Task: estimate the GGA-PBE result for KNaThF6 (space group P-3).
Answer: magnetic moment 0.00 μB/formula unit

Task: estimate the r2SCAN+D4 result for dehydroxylated pyrophyllite (Al2Si4O11) (space group P-1).
Answer: magnetic moment 0.00 μB/formula unit

Task: estimate the r²SCAN result for intermetallic CaPt (space group P63/mmc, no. 194).
Answer: magnetic moment 0.00 μB/formula unit

Q: What does vdW-DF2 give for CrBi3Se6S2 (space group C2/m) (remark: another spin order may be lower)?
A: The magnetic moment is 1.79 μB/formula unit.

Task: estimate the r2SCAN+rVV10 result for Tl3Bi2NpS6 (space group C2/m).
Answer: magnetic moment 0.00 μB/formula unit

Task: estimate the GGA-PBEsol result for intermetallic Co3Fe (space group Pm-3m, no. 221).
Answer: magnetic moment 7.43 μB/formula unit

Task: estimate the r²SCAN result for PtB2CrO6 (space group R-3, no. 148).
Answer: magnetic moment 0.00 μB/formula unit

Task: estimate the r2SCAN+rVV10 result for Sc2Te3 (space group R-3c).
Answer: magnetic moment 0.00 μB/formula unit

Q: What does r²SCAN give for Sc3GaN2 (space group P63/mmc)?
A: The magnetic moment is 0.00 μB/formula unit.

Q: What does GGA-PBE give for TlBF4 (space group F-43m, no. 216)?
A: The magnetic moment is 0.00 μB/formula unit.

Task: estimate the r2SCAN+rVV10 result for Cs4BiSbO5 (space group P-1, no. 2).
Answer: magnetic moment 0.00 μB/formula unit

Q: What does r2SCAN+rVV10 give for SiO (space group Pnma, no. 62)?
A: The magnetic moment is 0.00 μB/formula unit.

Task: estimate the r²SCAN result for BaZnGeS4 (space group I222, no. 23).
Answer: magnetic moment 0.00 μB/formula unit

Task: estimate the r2SCAN+rVV10 result for LaCePt2Sb2 (lanthanum cerium platinum antimonide) (space group P3m1, no. 156).
Answer: magnetic moment 1.05 μB/formula unit

Q: What does GGA-PBEsol give for BaPtGa (space group P213)?
A: The magnetic moment is 0.00 μB/formula unit.

Q: What does GGA-PBEsol give for perovskite CaNbO3?
A: The magnetic moment is 0.00 μB/formula unit.

Task: estimate the r²SCAN result for AgBiSeCl2 (space group Cmcm).
Answer: magnetic moment 0.00 μB/formula unit

Q: What does LDA+U give for CoB2SnO6 (space group R-3, no. 148)?
A: The magnetic moment is 3.0 μB/formula unit.

Q: What does r2SCAN+rVV10 give for BaMgSi (barium magnesium silicide) (space group Pnma, no. 62)?
A: The magnetic moment is 0.00 μB/formula unit.

Q: What does HSE06 give for YFe2S6 (space group P-31m) (remark: another spin order may be lower)?
A: The magnetic moment is 1.00 μB/formula unit.

Task: estimate the r2SCAN+rVV10 result for Ac3SbAsN (space group Pnma, no. 62).
Answer: magnetic moment 0.00 μB/formula unit

Q: What does r2SCAN+rVV10 give for BiCuS2 (space group Pnma)?
A: The magnetic moment is 0.00 μB/formula unit.

Task: estimate the r²SCAN result for intermetallic Sc3Ni2Ga9 (space group Immm, no. 71).
Answer: magnetic moment 0.00 μB/formula unit

Q: What does r²SCAN give for Mn9Pd9C2 (space group P42/m)?
A: The magnetic moment is 0.00 μB/formula unit.